DFT results

r2SCAN run on Ni5Zn (space group Cmmm) finished: total spin moment = 2.69 μB per formula unit